Computed values

| Compound | Symmetry | System | Theory | Remark | Result |
|---|---|---|---|---|---|
| trigonal Ba2SrHf3O9 (barium strontium hafnium oxide) | P-3m1 | - | PBEsol | - | electron effective mass 0.46 m0 |
| tetragonal AgAu2Te4 (silver gold telluride) | I4_1/a | - | r²SCAN+rVV10 | - | 4d orbital population per Ag atom (occupied states) 9.8; silver 4d band centre (filled states only, Fermi level at zero) -4.52 eV; 5d orbital population per Au atom (occupied states) 9.5; gold 5d band centre (filled states only, Fermi level at zero) -4.96 eV; 5s orbital population per Te atom (occupied states) 1.9; tellurium 5s band centre (filled states only, Fermi level at zero) -11.54 eV |
| L12 Pt3Pb | Pm-3m | holes | r²SCAN+SOC | The undoped crystal's own electrons and holes change the coefficient by 10 μV/K or more up to 10²¹ per cm³ at 300 K, up to 10²¹ at 600 K and up to 10²¹ at 900 K, and the second set's often at heavier doping and lower temperature too. Those values hang on the overlap, and on giving electrons and holes the same relaxation time. HSE06 gives these bands no gap | Seebeck coefficient α for a doping density of 1e+18/cm³ at 300 K 29 μV K⁻¹; Seebeck coefficient α for a doping density of 1e+19/cm³ at 300 K 29 μV K⁻¹; Seebeck coefficient α for a doping density of 1e+20/cm³ at 300 K 30 μV K⁻¹; Seebeck coefficient α for a doping density of 1e+21/cm³ at 300 K 32 μV K⁻¹ |
| triclinic C10H14N2O4S | P-1 | - | r²SCAN+rVV10 shifted to the HSE06 gap | - | lowest photon energy with direct absorption coefficient α_dir ≥ 1 μm⁻¹ 4.14 eV; computed offset of the absorption onset above the band gap 0.02 eV; lowest photon energy with direct absorption coefficient α_dir ≥ 10 μm⁻¹ 4.15 eV; optical absorption coefficient for vertical transitions at a wavelength of 589 nm 0.00 per μm; ideal solar cell efficiency η (thickness L = 0.5 μm, direct absorption) 0.0 % |
| tetragonal CaLa2Te4 (calcium lanthanum telluride) | I-42d | - | r²SCAN+rVV10 | - | enthalpy of formation -1.88 eV per atom |
| triclinic Ba4Pt3O9 (barium platinum oxide) | P1 | - | r²SCAN+SOC | - | SOC-induced valence-band spin splitting 14 meV; spin-splitting coefficient α_VB 0.08 eV Å; SOC-induced conduction-band spin splitting 0.00 meV; conduction-band spin-splitting constant α 0.09 eV Å |
| SrPd2SiAs | I4mm | on the lattice of SrPd2SiP | HSE06 | - | lowest q = 0 optical phonon frequency ν_opt (minus sign if imaginary) 94.57 cm^-1 |
| cubic Sr2BiFeO6 (strontium bismuth iron oxide) | Fm-3m | - | r²SCAN+U | - | mass density 6.68 g/cc |
| trigonal Rb3MgHg2F9 (rubidium magnesium mercury fluoride) | P-3m1 | - | r2SCAN | - | density of states effective mass for electrons 0.50 m0; effective conduction band density of states (300 K) 8.9e+18 cm^-3; energy separation to the next conduction band 2.42 eV; effective mass of holes 4.9 m0; hole DOS effective mass 17 m0; effective density of states at the valence band edge at 300 K 1.7e+21 cm^-3 |
| orthorhombic K2PdTe2 (potassium palladium telluride) | Immm | H in an interstitial position | the study of a defect (r²SCAN+rVV10, against HSE06's band edges) | - | energy of formation of the defect with the Fermi energy at the gap centre, in the growth limit that favours it 1.72 eV |
| Y3RuAl3Si2 | P-62m | - | SG4 | - | bulk elastic modulus 103 GPa |
| CuCrSnS4 | Imma | - | r2SCAN | - | net spin moment 0.00 μB per atom |
| monoclinic La3Ga5NbO14 (lanthanum gallium niobium oxide) | C2 | - | r2SCAN | - | enthalpy of formation -2.75 eV per atom |
| Mn3Ir | Pm-3n | - | SevenNet-0 (machine-learned potential) | not the ground state | lowest q = 0 optical phonon frequency ν_opt (minus sign if imaginary) 61.67 cm^-1 |
| tetragonal Ni-Pd-Cu-Au compound NiPd2CuAu4 | P4/mmm | double counting: fixed, bands: pbesol, kelvin: 600 | PBEsol+DMFT at 600 K with a fixed double counting, paramagnetic | - | computed paramagnetic-phase band gap from dynamical mean-field theory 0.0 eV; DMFT quasiparticle mass enhancement m*/m_b 1.80; DMFT Sommerfeld coefficient per mole of formula units 12.6 mJ/(mol K²); largest screened local moment along one axis from paramagnetic DMFT 0.51 μ_B; largest equal-time local moment along one axis in DMFT 1.01 μ_B |
| FeCu4ZnAl2 | P4/mmm | - | r2SCAN | - | density of states at the Fermi level 0.22 per eV per atom |